We ran PET-OMat-S (machine-learned potential) on RuPd3Ir2Si3 (space group Amm2) and found that its cell volume V (18 atoms) is 258.4 Å³ and its volume per atom is 14.36 Å³.

When tetragonal MnCu5P (space group P4/mmm, tetragonal) is calculated with SevenNet-l3i5 (machine-learned potential) (remark: doubtful: it relaxed to a cell whose proportions differ from the given one's by over 8%), the cell volume V (7 atoms) is 92.05 Å³ and the volume per atom is 13.15 Å³.

When tetragonal RbAlH4 (space group I-4m2, tetragonal) is calculated with PBE, the cell volume V (12 atoms) is 216.4 Å³.

When trigonal ZrW2O8 (space group P-3m1, trigonal) is calculated with rev-vdW-DF2, the cell volume V (Z = 1) is 179.6 Å³.